Simulation summary

BiZnCs₂H (P2₁/m, #11) by r²SCAN+rVV10 → average net Bader charge per Cs atom 0.71 e, average net Bader charge per Zn atom 0.21 e, average net Bader charge per Bi atom -1.08 e, average net Bader charge per H atom -0.55 e
La3Rh2IrSn3 (P-62m) by r2SCAN → average net Bader charge per La atom 1.42 e, average net Bader charge per Rh atom -1.29 e, average net Bader charge per Ir atom -1.48 e, average net Bader charge per Sn atom -0.07 e